Computed values

At the r2SCAN+rVV10 level, C16H28CuN2O10S4 in #2 shows a magnitude of e²qQ/h at the Cu site of 3.36 MHz and a highest ν_NQR(Cu) of 1.89 MHz.